When Sr<sub>3</sub>SnAs<sub>4</sub> in Pnma is calculated with r2SCAN+rVV10, the energy above the ground-state hull is 83 meV/atom, the cohesive energy of the solid is 3.68 eV/atom, the ρ is 4.91 g/cm3 and the formation energy with SOC is -0.987 eV/atom. We ran r2SCAN meta-GGA on Ag<sub>3</sub>Mn<sub>3</sub>VSe<sub>8</sub> in R-3m and found that its energy above the ground-state hull is 23 meV/atom, its cohesive energy of the solid is 3.46 eV/atom and its ρ is 6.20 g/cm3. We ran r2SCAN+rVV10 on K<sub>2</sub>OsCOBr<sub>5</sub> in Pnma and found that its energy above the ground-state hull is 0.0 meV/atom, its cohesive energy of the solid is 3.95 eV/atom, its ρ is 4.31 g/cm3 and its formation energy with SOC is -1.109 eV/atom. When Rb<sub>2</sub>Cu(H<sub>2</sub>P<sub>2</sub>O<sub>7</sub>)<sub>2</sub>·2H<sub>2</sub>O in P-1 is calculated with r2SCAN+U, the energy above the ground-state hull is 3 meV/atom and the ρ is 2.74 g/cm3. We ran r2SCAN+rVV10 on Ba<sub>2</sub>SrCaTe<sub>4</sub> in P2/m and found that its energy above the ground-state hull is 21 meV/atom, its cohesive energy of the solid is 4.36 eV/atom, its ρ is 4.90 g/cm3 and its formation energy with SOC is -2.020 eV/atom. When K<sub>2</sub>RhH<sub>2</sub>F<sub>8</sub> in P2<sub>1</sub>/c is calculated with r2SCAN meta-GGA, the energy above the ground-state hull is 0.0 meV/atom, the cohesive energy of the solid is 3.68 eV/atom and the ρ is 3.06 g/cm3. We ran r2SCAN+rVV10 on C<sub>6</sub>H<sub>12</sub>O<sub>2</sub>N<sub>2</sub> in P-1 and found that its energy above the ground-state hull is 61 meV/atom, its cohesive energy of the solid is 4.47 eV/atom and its ρ is 1.45 g/cm3. When K<sub>4</sub>MgBr<sub>6</sub> in R-3c is calculated with r2SCAN+rVV10, the energy above the ground-state hull is 0.0 meV/atom, the cohesive energy of the solid is 3.22 eV/atom and the ρ is 3.15 g/cm3. When BaLa<sub>4</sub>Si<sub>3</sub>O<sub>13</sub> in P6<sub>3</sub> is calculated with r2SCAN meta-GGA, the energy above the ground-state hull is 0.0 meV/atom, the cohesive energy of the solid is 6.81 eV/atom and the ρ is 5.38 g/cm3. When LaTeO<sub>4</sub>Cl in C2/m is calculated with r2SCAN meta-GGA, the energy above the ground-state hull is 100 meV/atom, the cohesive energy of the solid is 4.68 eV/atom, the ρ is 4.35 g/cm3 and the formation energy with SOC is -1.980 eV/atom. When AgSbOS in Pbcm is calculated with r2SCAN meta-GGA, the energy above the ground-state hull is 47 meV/atom, the cohesive energy of the solid is 3.47 eV/atom, the ρ is 6.07 g/cm3 and the formation energy with SOC is -0.656 eV/atom. We ran r2SCAN meta-GGA on AgBiF<sub>4</sub> in I4<sub>1</sub>/amd and found that its energy above the ground-state hull is 17 meV/atom, its cohesive energy of the solid is 3.56 eV/atom, its ρ is 7.18 g/cm3 and its formation energy with SOC is -2.016 eV/atom.